crystal	space group	theory	result
CuAgSbO$_{3}$	#7	AM05	directionally averaged hole effective mass (harmonic mean) 2.824 mₑ
Ta5W4	I4/mmm	r2SCAN meta-GGA	compression modulus 248 GPa